First-principles data

| Compound | Symmetry | Theory | Resistivity rise at 300 K [% per K] | Resistivity at 77 K [μΩ cm] | Resistivity of 8nm wire along best of three axes at 300 K [μΩ cm] | Current weighted mean free path at 300 K [nm] | Drude lifetime at 300 K [fs] | Electronic thermal conductivity by Wiedemann Franz at 300 K [W/(m K)] |
|---|---|---|---|---|---|---|---|---|
| ThRuSi3 | No. 107 | PBEsol+SOC | 0.39 | 3.9 | 41 | 7.0 | 13 | 24 |
| LaOsGe3 | No. 107 | r2SCAN | 0.36 | 5.6 | 35 | 6.6 | 11 | 22 |
| Co3Ge7 | No. 229 | r2SCAN | 0.37 | 6.7 | 140 | 14 | 35 | 15 |
| Ca2Zn3Ga | Cm | r2SCAN | 0.35 | 4.3 | 34 | 9.2 | 12 | 31 |
| SnTaS2 | P63/mmc | PBEsol+SOC | 0.36 | 5.3 | 32 | 9.1 | 8.9 | 26 |
| Sr7Bi3O2 | No. 139 | PBEsol+SOC | 0.35 | 18 | 110 | 6.3 | 15 | 8.3 |